DFT results

crystal  symmetry  method  result
LaAsO4  I41/amd, #141  r2SCAN+rVV10  volume of the conventional unit cell 356.2 Å³; number of formula units Z 4; volume per atom 14.84 Å³
Zr3CoAu5Al3  Imm2, #44  r2SCAN+rVV10  cell volume V 411.3 Å³; number of atoms in the cell 24
ZrPb  Cmcm, #63  HISS  cell volume V 194.3 Å³; number of formula units Z 4; volume per atom 24.29 Å³
MoAs2  Cmc21, #36  rMS-RPBEl  cell volume 202.4 Å³; number of formula units Z 4
TaPd2Ag  P4/mmm, #123  DFT-r2SCAN  unit-cell volume 64.52 Å³; number of formula units Z 1; volume per atom 16.13 Å³
Mg2CdHg2Se5  I-4m2, #119  MACE-MPA-0 (machine-learned potential)  volume of the unit cell 586.9 Å³; number of formula units Z 2
Co4Cu5  I4/mmm, #139  MACE-MPA-0 (machine-learned potential)  unit cell volume (Z = 2) 206.9 Å³
MgZrNi  P-62m, #189  MS0  volume of the conventional unit cell (Z = 3) 153.9 Å³
Fr2MgS2  Ibam, #72  DFT-PBEsol  unit-cell volume (20 atoms) 675.1 Å³
NH4Be(NH3)F3·NH3  P212121, #19  r2SCAN+rVV10  unit cell volume 542.0 Å³; number of atoms in the cell 68
Mn2As  P4/nmm, #129  PET-OMat-S (machine-learned potential)  volume of the conventional unit cell (6 atoms) 83.22 Å³; volume per atom 13.87 Å³
ZnMoO4  P-1, #2  DFT-HSE06  unit-cell volume 527.0 Å³; number of atoms in the cell 36; volume per atom 14.64 Å³
LiLa4CuO8  Cmmm, #65  PET-MAD-S 1.6 (machine-learned potential)  unit cell volume (Z = 2) 360.5 Å³
Mn2NiPt9  P-3m1, #164  MACE-MPA-0 (machine-learned potential)  volume of the conventional unit cell (12 atoms) 180.1 Å³
K2SbNbO6  Fm-3m, #225  DFT-r2SCAN  unit cell volume 510.4 Å³; number of atoms in the cell 40
Ra3Sr3Te2O4  P-1, #2  PET-MAD-S 1.6 (machine-learned potential)  volume of the unit cell 372.5 Å³; number of formula units Z 1